crystal; space group; case; functional; remark; result
hexagonal Ca3(BO3)As; P6_3/mmc, #194; hole-type charge carriers; r²SCAN with spin–orbit coupling; -; "Seebeck coefficient S at T = 600 K and doping concentration 1e+18 cm⁻³ 800 μV/K; Seebeck coefficient S at T = 600 K and doping concentration 1e+19 cm⁻³ 602 μV/K; Seebeck coefficient S at T = 600 K and doping concentration 1e+20 cm⁻³ 406 μV/K; Seebeck coefficient S at T = 600 K and doping concentration 1e+21 cm⁻³ 219 μV/K"
orthorhombic ordered InAs0.25P0.75; Amm2, #38; hole-type charge carriers; r²SCAN with spin–orbit coupling; The undoped crystal's own electrons and holes change the coefficient by 10 μV/K or more up to 10¹⁸ per cm³ at 900 K, and the second set's often at heavier doping and lower temperature too. Those values hang on the gap, and on giving electrons and holes the same relaxation time. r2SCAN usually makes a gap too narrow. HSE06 gives these bands a gap of 1.06 eV; "Seebeck coefficient S at T = 600 K and doping concentration 1e+18 cm⁻³ 594 μV/K; Seebeck coefficient S at T = 600 K and doping concentration 1e+19 cm⁻³ 398 μV/K; Seebeck coefficient S at T = 600 K and doping concentration 1e+20 cm⁻³ 219 μV/K; Seebeck coefficient S at T = 600 K and doping concentration 1e+21 cm⁻³ 83 μV/K"
cubic Au3NbTe4; P-43m, #215; electrons in the conduction band; r²SCAN with spin–orbit coupling; The undoped crystal's own electrons and holes change the coefficient by 10 μV/K or more up to 10¹⁸ per cm³ at 900 K, and the second set's often at heavier doping and lower temperature too. Those values hang on the gap, and on giving electrons and holes the same relaxation time. r2SCAN usually makes a gap too narrow. HSE06 gives these bands a gap of 1.46 eV; "Seebeck coefficient S at T = 600 K and doping concentration 1e+18 cm⁻³ -773 μV/K; Seebeck coefficient S at T = 600 K and doping concentration 1e+19 cm⁻³ -575 μV/K; Seebeck coefficient S at T = 600 K and doping concentration 1e+20 cm⁻³ -377 μV/K; Seebeck coefficient S at T = 600 K and doping concentration 1e+21 cm⁻³ -181 μV/K"
orthorhombic IrGa2; Cmcm, #63; hole-type charge carriers; HSE06 with spin–orbit coupling; -; "Seebeck coefficient S at T = 600 K and doping concentration 1e+18 cm⁻³ 3 μV/K; Seebeck coefficient S at T = 600 K and doping concentration 1e+19 cm⁻³ 3 μV/K; Seebeck coefficient S at T = 600 K and doping concentration 1e+20 cm⁻³ 3 μV/K; Seebeck coefficient S at T = 600 K and doping concentration 1e+21 cm⁻³ 2 μV/K"
rhombohedral strontium stannate (SrSnO3); R-3c, #167; electrons in the conduction band; r²SCAN with spin–orbit coupling; -; "Seebeck coefficient S at T = 600 K and doping concentration 1e+18 cm⁻³ -446 μV/K; Seebeck coefficient S at T = 600 K and doping concentration 1e+19 cm⁻³ -252 μV/K; Seebeck coefficient S at T = 600 K and doping concentration 1e+20 cm⁻³ -92 μV/K"
2H delafossite copper aluminum oxide; -; electrons in the conduction band; HSE06 with spin–orbit coupling; -; "Seebeck coefficient S at T = 600 K and doping concentration 1e+18 cm⁻³ -566 μV/K; Seebeck coefficient S at T = 600 K and doping concentration 1e+19 cm⁻³ -369 μV/K; Seebeck coefficient S at T = 600 K and doping concentration 1e+20 cm⁻³ -189 μV/K; Seebeck coefficient S at T = 600 K and doping concentration 1e+21 cm⁻³ -108 μV/K"
cubic Ba2GaTaO6; Fm-3m, #225; hole-type charge carriers; HSE06 with spin–orbit coupling; -; "Seebeck coefficient S at T = 600 K and doping concentration 1e+18 cm⁻³ 816 μV/K; Seebeck coefficient S at T = 600 K and doping concentration 1e+19 cm⁻³ 618 μV/K; Seebeck coefficient S at T = 600 K and doping concentration 1e+20 cm⁻³ 420 μV/K; Seebeck coefficient S at T = 600 K and doping concentration 1e+21 cm⁻³ 225 μV/K"
monoclinic lithium tetrahydroberyllate (Li2BeH4); P2_1/c, #14; electrons in the conduction band; r²SCAN with spin–orbit coupling; -; "Seebeck coefficient S at T = 600 K and doping concentration 1e+18 cm⁻³ -550 μV/K; Seebeck coefficient S at T = 600 K and doping concentration 1e+19 cm⁻³ -353 μV/K; Seebeck coefficient S at T = 600 K and doping concentration 1e+20 cm⁻³ -172 μV/K; Seebeck coefficient S at T = 600 K and doping concentration 1e+21 cm⁻³ -51 μV/K"
rhombohedral SrB2S4; R-3, #148; hole-type charge carriers; r²SCAN with spin–orbit coupling; -; "Seebeck coefficient S at T = 600 K and doping concentration 1e+18 cm⁻³ 790 μV/K; Seebeck coefficient S at T = 600 K and doping concentration 1e+19 cm⁻³ 592 μV/K; Seebeck coefficient S at T = 600 K and doping concentration 1e+20 cm⁻³ 394 μV/K; Seebeck coefficient S at T = 600 K and doping concentration 1e+21 cm⁻³ 196 μV/K"
hexagonal PrCuPb; P6_3/mmc, #194; hole-type charge carriers; r²SCAN with spin–orbit coupling; The undoped crystal's own electrons and holes change the coefficient by 10 μV/K or more up to 10²¹ per cm³ at 300 K, up to 10²¹ at 600 K and up to 10²¹ at 900 K, and the second set's often at heavier doping and lower temperature too. Those values, of which some even have their sign reversed, hang on the overlap, and on giving electrons and holes the same relaxation time. r2SCAN can close a real gap. In the DFT code and without spin-orbit coupling, HSE06 gives these bands no gap; "Seebeck coefficient S at T = 600 K and doping concentration 1e+18 cm⁻³ -16 μV/K; Seebeck coefficient S at T = 600 K and doping concentration 1e+19 cm⁻³ -16 μV/K; Seebeck coefficient S at T = 600 K and doping concentration 1e+20 cm⁻³ -15 μV/K; Seebeck coefficient S at T = 600 K and doping concentration 1e+21 cm⁻³ -10 μV/K"
tetragonal K2UGeO6; P4_2/m, #84; hole-type charge carriers; HSE06 with spin–orbit coupling; The holes are so heavy that they may hop rather than move in bands, which the calculation assumes; "Seebeck coefficient S at T = 600 K and doping concentration 1e+18 cm⁻³ 753 μV/K; Seebeck coefficient S at T = 600 K and doping concentration 1e+19 cm⁻³ 555 μV/K; Seebeck coefficient S at T = 600 K and doping concentration 1e+20 cm⁻³ 357 μV/K; Seebeck coefficient S at T = 600 K and doping concentration 1e+21 cm⁻³ 164 μV/K"
triclinic Ag3Cu3P2S8; P1, #1; electrons in the conduction band; r²SCAN with spin–orbit coupling; -; "Seebeck coefficient S at T = 600 K and doping concentration 1e+18 cm⁻³ -420 μV/K; Seebeck coefficient S at T = 600 K and doping concentration 1e+19 cm⁻³ -232 μV/K; Seebeck coefficient S at T = 600 K and doping concentration 1e+20 cm⁻³ -109 μV/K; Seebeck coefficient S at T = 600 K and doping concentration 1e+21 cm⁻³ -80 μV/K"